Simulation summary

CuC3N7H4 (P-1) by r²SCAN+rVV10 => me* (5° from [110]) 4.6 m_e, me* (18° from [1−10]) 13 m_e